Simulation summary

Li2Zr3Pt2AuIn3 in I-4m2 / HSEsol / volume: 18 Å³ per atom
ScAcTeO6 in P312, no. 149, under uniaxial strain of -2% in the [0001] direction / revTPSS / volume: 15 Å³ per atom
PdPtAl2 in P4/mmm, no. 123 / optB88-vdW / volume: 15 Å³ per atom
Mn2CrV in P4/mmm, no. 123 / r²SCAN / volume: 14 Å³ per atom